Computed values

We ran Boltzmann equation in the hybrid HSE06 on Ca2Zr3O8 [C2/m] and found that its wave-like tunneling fraction of κL at 300 K from the Boltzmann transport equation with HSE06 is 6.25 %, its κph anisotropy ratio (max/min, 300 K, HSE06-BTE) is 1.67, its HSE06 lattice thermal conductivity along the least conductive direction at 300 K is 4.45 W/mK, its average phonon linewidth-to-frequency ratio at 300 K from the Boltzmann transport equation with HSE06 is 2.08 % and its average lattice thermal conductivity at 300 K from the Boltzmann transport equation (HSE06) is 6.22 W/mK.

When Ga2SnTe [I-42d] is calculated with Boltzmann equation in the hybrid HSE06, the wave-like tunneling fraction of κL at 300 K from the Boltzmann transport equation with HSE06 is 1.56 %, the κph anisotropy ratio (max/min, 300 K, HSE06-BTE) is 1.13, the lattice contribution to the thermal conductivity at 300 K, minimized over direction (Boltzmann equation, HSE06 hybrid functional) is 7.68 W/mK, the average phonon linewidth-to-frequency ratio at 300 K from the Boltzmann transport equation with HSE06 is 1.22 % and the HSE06 lattice thermal conductivity κ_lat at 300 K, averaged over x, y and z is 8.4 W/mK.

We ran Boltzmann equation in the hybrid HSE06 on orthorhombic LaScO3 and found that its wave-like tunneling fraction of κL at 300 K from the Boltzmann transport equation with HSE06 is 8.68 %, its κph anisotropy ratio (max/min, 300 K, HSE06-BTE) is 1.18, its HSE06 lattice thermal conductivity along the least conductive direction at 300 K is 4.57 W/mK, its average phonon linewidth-to-frequency ratio at 300 K from the Boltzmann transport equation with HSE06 is 2.71 % and its average lattice thermal conductivity at 300 K from the Boltzmann transport equation (HSE06) is 5.02 W/mK.

When Li2ZrN2 [P-3m1] is calculated with Boltzmann equation in the hybrid HSE06, the wave-like tunneling fraction of κL at 300 K from the Boltzmann transport equation with HSE06 is 2.61 %, the κph anisotropy ratio (max/min, 300 K, HSE06-BTE) is 2.03, the lattice contribution to the thermal conductivity at 300 K, minimized over direction (Boltzmann equation, HSE06 hybrid functional) is 8.36 W/mK, the average phonon linewidth-to-frequency ratio at 300 K from the Boltzmann transport equation with HSE06 is 1.89 % and the HSE06 lattice thermal conductivity κ_lat at 300 K, averaged over x, y and z is 14.1 W/mK.